orthorhombic NbGe (Cmcm) by r²SCAN -> colour CIELAB (L*) 77, colour CIELAB (a*) -1, colour CIELAB (b*) 5, colour CIELAB (C*) 5
tetragonal Sc5Bi4Te (I4/m) by r²SCAN+rVV10 -> colour CIELAB (L*) 72, colour CIELAB (a*) 0.00, colour CIELAB (b*) -1, colour CIELAB (C*) 1
tetragonal Mg4Rh3Zn (I4/mmm) by r²SCAN -> colour CIELAB (L*) 83, colour CIELAB (a*) 1, colour CIELAB (b*) 11, colour CIELAB (C*) 11
SrPt2 (Fd-3m) by r²SCAN -> colour CIELAB (L*) 82, colour CIELAB (a*) -3, colour CIELAB (b*) 11, colour CIELAB (C*) 12
cubic Fe2RhGa (F-43m) by r²SCAN -> colour CIELAB (L*) 80, colour CIELAB (a*) 2, colour CIELAB (b*) 8, colour CIELAB (C*) 8
Rh2AuZn3 (Cmmm) by r²SCAN -> colour CIELAB (L*) 79, colour CIELAB (a*) 0.00, colour CIELAB (b*) 3, colour CIELAB (C*) 3
tetragonal ZrPdPtZn (I-4m2) by r²SCAN -> colour CIELAB (L*) 77, colour CIELAB (a*) -2, colour CIELAB (b*) 2, colour CIELAB (C*) 3
tetragonal Ca2LaMgN (P4/mmm) by r²SCAN+rVV10 -> colour CIELAB (L*) 69, colour CIELAB (a*) 1, colour CIELAB (b*) -15, colour CIELAB (C*) 15
trigonal SrCaPt2Ga2 (P-3m1) by r²SCAN -> colour CIELAB (L*) 79, colour CIELAB (a*) -1, colour CIELAB (b*) 1, colour CIELAB (C*) 2
HfRh2P2 (P-3m1) by r²SCAN -> colour CIELAB (L*) 72, colour CIELAB (a*) 2, colour CIELAB (b*) -4, colour CIELAB (C*) 4
tetragonal Fe5B2P (I4/mcm) by r²SCAN -> colour CIELAB (L*) 76, colour CIELAB (a*) 2, colour CIELAB (b*) 3, colour CIELAB (C*) 3
Ru2ZrSi (Cmcm) by r²SCAN -> colour CIELAB (L*) 78, colour CIELAB (a*) 1, colour CIELAB (b*) 1, colour CIELAB (C*) 1
tetragonal SrSn3 (P4mm) by r²SCAN -> colour CIELAB (L*) 84, colour CIELAB (a*) -1, colour CIELAB (b*) -3, colour CIELAB (C*) 3
tetragonal CuAuZn (I4mm) by r²SCAN -> colour CIELAB (L*) 91, colour CIELAB (a*) -2, colour CIELAB (b*) 25, colour CIELAB (C*) 25
cubic SrY3Fe (Pm-3m) by r²SCAN -> colour CIELAB (L*) 76, colour CIELAB (a*) 6, colour CIELAB (b*) -4, colour CIELAB (C*) 7
hexagonal Hf3RhAu2Al3 (P-62m) by r²SCAN -> colour CIELAB (L*) 74, colour CIELAB (a*) 5, colour CIELAB (b*) 1, colour CIELAB (C*) 5
rhombohedral Y8NSe4S3 (R-3m) by r²SCAN -> colour CIELAB (L*) 76, colour CIELAB (a*) -1, colour CIELAB (b*) 39, colour CIELAB (C*) 39
Cu6Au5In (Cmmm) by r²SCAN -> colour CIELAB (L*) 85, colour CIELAB (a*) 6, colour CIELAB (b*) 15, colour CIELAB (C*) 16
C20H20AsF6O4S12 (P-1) by r²SCAN+rVV10 -> colour CIELAB (L*) 40, colour CIELAB (a*) -1, colour CIELAB (b*) -6, colour CIELAB (C*) 6
orthorhombic NiSnGe (Pnma) by r²SCAN -> colour CIELAB (L*) 84, colour CIELAB (a*) -2, colour CIELAB (b*) 6, colour CIELAB (C*) 7
SrScSb (P4/nmm) by r²SCAN+rVV10 -> colour CIELAB (L*) 60, colour CIELAB (a*) 0.00, colour CIELAB (b*) -4, colour CIELAB (C*) 4
orthorhombic ScSe (Cmcm) by r²SCAN+rVV10 -> colour CIELAB (L*) 63, colour CIELAB (a*) 16, colour CIELAB (b*) 28, colour CIELAB (C*) 33
tetragonal Mn2CoInN (P4/mmm) by r²SCAN -> colour CIELAB (L*) 73, colour CIELAB (a*) 2, colour CIELAB (b*) 1, colour CIELAB (C*) 2
tetragonal Ni2IrGa3 (P4/mmm) by r²SCAN -> colour CIELAB (L*) 74, colour CIELAB (a*) 3, colour CIELAB (b*) 5, colour CIELAB (C*) 6